Calculated properties

We ran r2SCAN+rVV10 on ZrScAgSe₄ [Imma] (at 300 kelvin) and found that its median mean free path of heat carriers is 37 nm, its median phonon group velocity (heat-carrying modes) is 1.8 km s⁻¹ and its median heat-carrier lifetime is 18 ps.